Simulation summary

- hexagonal diamond silicon, 300 K: DFT (r2SCAN) cubic forces at classical thermal displacements percent of harmonic 14, four phonon percent of heat carrying phonons scattering 7, tunnelling percent of conductivity 0.00
- CoB4O7 [Cmcm], at 600 K: r2SCAN+U cubic forces at classical thermal displacements percent of harmonic 14, four phonon percent of heat carrying phonons scattering 8, tunnelling percent of conductivity 12